Formula & Space group & Theory & Result \\
\hline
beta-copper pyrophosphate & - & SevenNet-l3i5 (machine-learned potential) & cell volume 255.3 Å³; number of atoms in the cell 22; volume per atom 11.60 Å³ \\
HfZnZr & No. 194 & PET-OMat-S (machine-learned potential) & cell volume 118.9 Å³; number of formula units Z 2 \\
Ba3In11 & Immm & r²SCAN & cell volume 842.8 Å³; number of atoms in the cell 28; volume per atom 30.10 Å³ \\
O$_3$Rb$_8$ & No. 221 & r2SCAN+rVV10 & cell volume (Z = 1) 340.0 Å³; volume per atom 30.91 Å³ \\
BaCa$_2$MgO$_8$SiSn & No. 143 & HSE & cell volume 189.3 Å³; number of atoms in the cell 14 \\
AsIn$_2$N & No. 156 & PET-OMat-S (machine-learned potential) & cell volume (4 atoms) 89.38 Å³ \\
GaSi8P & R3m & r²SCAN & cell volume (hexagonal axes, 30 atoms) 606.0 Å³ \\
MoSeTe & No. 160 & SevenNet-0+D3(BJ) (machine-learned potential) & cell volume (hexagonal axes) 201.4 Å³; number of formula units Z 3 \\
molybdenum diboride (MoB$_2$) & No. 194 & MACE-MPA-0 (machine-learned potential) & cell volume 55.32 Å³; number of formula units Z 2 \\
Eu$_2$H$_6$Mg & No. 164 & HSE & cell volume 104.8 Å³; number of formula units Z 1; volume per atom 11.64 Å³ \\
B20 iron monosilicide & - & r2SCAN0 & cell volume (8 atoms) 91.68 Å³ \\
Al$_2$Cd$_2$Ga & No. 10 & PET-OMat-S (machine-learned potential) & cell volume (Z = 1) 102.3 Å³ \\
silica (SiO$_2$) & No. 1 & GGA-PBE & cell volume 208.8 Å³; number of formula units Z 4 \\
Li$_2$NbO$_6$Ta & No. 83 & GGA-PBE & cell volume 115.7 Å³; number of atoms in the cell 10 \\
Al$_3$CaGe$_2$La$_2$Pt & No. 38 & MS-PBEl & cell volume 394.5 Å³; number of formula units Z 2; volume per atom 21.92 Å³ \\
cubic strontium zirconate & - & r²SCAN & cell volume (5 atoms) 71.50 Å³; volume per atom 14.30 Å³ \\
NbRh3Ga2 & P4/mmm & SevenNet-0 (machine-learned potential) & cell volume (6 atoms) 87.59 Å³ \\
Ga$_4$O$_7$Sn & No. 31 & r²SCAN & cell volume (Z = 2) 349.7 Å³ \\
C$_3$Ge$_2$Si$_5$ & No. 8 & PET-OMat-S (machine-learned potential) & cell volume (Z = 2) 282.1 Å³; volume per atom 14.10 Å³ \\
magnesium hydride (MgH$_2$) & No. 205 & HSE & cell volume 109.7 Å³; number of formula units Z 4 \\
NaBF4 & I-42m & r²SCAN & cell volume 138.0 Å³; number of atoms in the cell 12 \\
Na2HfBr2I4 & C2/m & PET-OMat-S (machine-learned potential) & cell volume (Z = 2) 751.5 Å³; volume per atom 41.75 Å³ \\
Al$_4$Cu$_2$IrNi & No. 47 & GGA-PBE & cell volume 105.8 Å³; number of atoms in the cell 8 \\
Li2MgCdAs2 & P-4m2 & PET-MAD-S 1.6+D3(BJ) (machine-learned potential) & cell volume 117.2 Å³; number of atoms in the cell 6; volume per atom 19.53 Å³ \\